{"compound": "L12 SnPt3", "method": "r2SCAN+rVV10", "volume of the conventional unit cell [Å³]": 64.44, "number of atoms in the cell": 4, "volume per atom [Å³]": 16.11}
{"compound": "Pb3Hg2Se5", "space_group": "R-3m", "method": "DFT (PBEsol)", "volume of the conventional unit cell (hexagonal axes) [Å³]": 781.0, "number of formula units Z": 3}
{"compound": "TiLiNaF6", "space_group": "P312", "method": "PET-MAD-S 1.6 (machine-learned potential)", "volume of the conventional unit cell (Z = 1) [Å³]": 102.2}
{"compound": "VSc3C2P2", "space_group": "P-3m1", "method": "PET-MAD-S 1.6 (machine-learned potential)", "volume of the conventional unit cell [Å³]": 228.1, "number of formula units Z": 2}
{"compound": "Cu2AsCl", "space_group": "P3m1", "method": "DFT (PBEsol)", "volume of the conventional unit cell (4 atoms) [Å³]": 66.21}
{"compound": "CrPb2", "space_group": "P6222", "method": "DFT (PBEsol)", "volume of the conventional unit cell [Å³]": 219.1, "number of formula units Z": 3, "volume per atom [Å³]": 24.34}
{"compound": "MoCuF6", "space_group": "R-3", "method": "DFT (r2SCAN)", "volume of the conventional unit cell (hexagonal axes, 24 atoms) [Å³]": 304.0, "volume per atom [Å³]": 12.67}
{"compound": "Al2Cu2Te3S", "space_group": "C2", "method": "hybrid DFT (HSE06)", "volume of the conventional unit cell (16 atoms) [Å³]": 402.1}